crystal; symmetry; case; functional; remark; heat of formation [eV atom⁻¹]; expt.
EuNi4Sb2; R-3m; -; r2SCAN meta-GGA; -; -0.40; -
ZrWSe₂Te₂; P3̄m1, #164; -; r2SCAN+rVV10; -; -0.55; -
Fe6CdSi; R-3m; spins ferromagnetic; rVV10; doubtful: it includes the strain energy of another functional's geometry; 0.10; -
Cs₃KAu₂Sb₂; Pm, #6; -; r2SCAN+rVV10; -; -0.60; -
C₃H₃KN₁₀O₂; P1̄, #2; -; r2SCAN+rVV10; -; -0.10; -
ZrTiSn₂S₈; C2/m, #12; -; TM; doubtful: it includes the strain energy of another functional's geometry; -0.98; -
C6H5Cl2NO; P21/c; -; r2SCAN+rVV10; -; -0.27; -
ZnCrP₂O₇; P1̄, #2; -; r2SCAN+U; -; -2.31; -
Ba3BiC3H3TeIF6; P3; no spin; rev-vdW-DF2; -; -2.09; -
Rb₂NpCl₂F₄; C2/m, #12; -; r2SCAN+rVV10; -; -3.12; -
C₁₆H₁₂O₃; P1̄, #2; -; r2SCAN+rVV10; -; -0.15; -
KNaBa₇Al₁₂O₂₄Te; Pm, #6; -; r2SCAN meta-GGA; -; -3.12; -
iron(II) bromide; P3̄m1, #164; -; GGA-PBEsol; -; -0.38; formation enthalpy -250 kJ/mol (trigonal)
CuGe₃SbTe; P3m1, #156; -; r2SCAN+rVV10; -; 0.00; -
tetragonal calcium titanate perovskite; -; -; r2SCAN meta-GGA; -; -3.43; CaTiO3 (α): formation enthalpy -1658.5 kJ/mol (298 K)
MgVP₂O₇; P2₁/c, #14; -; r2SCAN+U; -; -2.67; -
Ga₂SeS₂; Imm2, #44; -; r2SCAN meta-GGA; -; -0.76; -
SrLi₄P₂; Cmmm, #65; -; RPA@r2SCAN; -; -0.68; -
Sr₂CuO₂Br₂; I4/mmm, #139; -; r2SCAN+U+rVV10; -; -2.25; -
CrAu₄; C2/m, #12; -; MACE-MPA-0 (machine-learned potential); -; 0.03; -
HfGeTe₄; Cmc2₁, #36; -; vdW-DF-cx; -; -0.46; -
MgLu₂B₆; P6/mmm, #191; P6/mmm order with 33% unlike pairs; r2SCAN+SOC; doubtful: it includes the strain energy of another functional's geometry; -0.56; -
RuRhNiAg; Cmm2; -; HSE06 hybrid DFT; -; 0.46; -
KLu₂FeO₆; R3̄, #148; -; GGA-PBEsol; -; -2.34; -
Ga₄Al₂N₅As; Cm, #8; -; BLYP; doubtful: it includes the strain energy of another functional's geometry; -0.60; -
Ca₄ZnSe₅; R3̄m, #166; -; r2SCAN meta-GGA; -; -1.93; -
ScIrPdIn; I4̄m2, #119; -; r2SCAN+rVV10; -; -0.81; -
TiSn₄O₁₀; P1̄, #2; -; HSE06 hybrid DFT; -; -1.97; -
Mg₂Sc₂Pt₃; R3̄m, #166; -; OFR2; doubtful: it includes the strain energy of another functional's geometry; -1.01; -
Ag₈Zr; I4/mmm, #139; -; r2SCAN meta-GGA; -; 0.07; -
gadolinium monosilicide; Pnma, #62; -; optB86b-vdW; -; -0.83; -
Cd₂YPt; Cmcm, #63; -; GGA-PBEsol; -; -0.65; -